Calculated properties

Ga₂Mn₂S₅ (P-3m1), (0001) surface plane, S termination above Ga, from the bulk band edges / HSE06 hybrid DFT / surface IP 5.16 eV
NpNaCl₅ (C2/c) / r2SCAN+rVV10 / electron DOS mass m_de 8.6 m₀ / effective density of states at the conduction band edge at 300 K 6.3e+20 cm⁻³ / separation between the lowest conduction band and the next one of the same spin 0.04 eV / separation between E_c↑ and E_c↓ 0.66 eV / hole effective mass 15 m₀ / effective hole mass for density of states calculations 8.2 m₀
NiIrMo₂Si₂ (F-43m) / PET-OMat-S (machine-learned potential) (remark: without LO-TO splitting) / top zone-centre optical mode 336 cm^-1
AlScBa₂Te₅ (Cmc2₁), absolute temperature 300 K / r2SCAN+rVV10 / 50% quantile of the κ_L-weighted phonon frequency distribution 33 cm^-1 / 90% quantile of the κ_L-weighted phonon frequency distribution 93 cm^-1
Al₄Ti₂Y (I4/mmm) / r2SCAN meta-GGA / formation enthalpy -0.48 eV/atom
half-Heusler HfIrSb (F-43m) / HSE06+SOC / undoped Seebeck coefficient at 900 K -73 uV/K
CoTiY (P4/nmm) / r2SCAN meta-GGA / minimum Ti–Co interatomic distance 2.44 angstrom / minimum Y–Co interatomic distance 2.79 angstrom
PuUMn₂O₈ (Cmmm) / r2SCAN+U / spontaneous magnetization 0.92 T / spin polarization at the Fermi level 100 %